Q: What does r²SCAN+rVV10 give for amorphous B49N27Si18C6 at 2.467 g/cm³ (remark: a learned potential made the glass)?
A: The harmonic heat capacity (500 K) is 1.25 J/(g K) and the harmonic heat capacity (600 K) is 1.35 J/(g K).

Task: estimate the r²SCAN+rVV10 result for amorphous Zn46Ga32Sn22 oxide (remark: a learned potential made the glass).
Answer: harmonic heat capacity (100 K) 0.202 J/(g K), harmonic heat capacity (150 K) 0.294 J/(g K), harmonic heat capacity (200 K) 0.365 J/(g K), harmonic heat capacity (250 K) 0.417 J/(g K), harmonic heat capacity (300 K) 0.456 J/(g K) and harmonic heat capacity (400 K) 0.504 J/(g K)

Task: estimate the r²SCAN+rVV10 result for 52.7B2O3-32.1CaO-15.3SiO2 glass (mol%) (remark: a learned potential made the glass).
Answer: harmonic heat capacity (100 K) 0.318 J/(g K), harmonic heat capacity (150 K) 0.474 J/(g K), harmonic heat capacity (200 K) 0.606 J/(g K), harmonic heat capacity (250 K) 0.721 J/(g K), harmonic heat capacity (300 K) 0.819 J/(g K) and harmonic heat capacity (400 K) 0.976 J/(g K)

Q: What does r²SCAN+rVV10 give for Al0.76Si0.24O0.861N0.506 glass (remark: a learned potential made the glass)?
A: The harmonic heat capacity (100 K) is 0.203 J/(g K), the harmonic heat capacity (150 K) is 0.372 J/(g K), the harmonic heat capacity (200 K) is 0.525 J/(g K), the harmonic heat capacity (250 K) is 0.653 J/(g K), the harmonic heat capacity (300 K) is 0.758 J/(g K) and the harmonic heat capacity (400 K) is 0.905 J/(g K).